Crystal & Space group & Theory & Unit-cell volume [Å³] & Number of formula units Z & Volume per atom [Å³] \\
\hline
K4GaBr5 & I4 & DFT-PBEsol & 679.8 & 2 & 33.99 \\